Simulation summary

DFT (LDA) predicts that Zn<sub>2</sub>CdSe<sub>3</sub> in #119 (in the unit cell of MgZn<sub>2</sub>Se<sub>3</sub>) has a theoretical lowest direct band-gap energy E<sub>dir</sub> of 0.938 eV.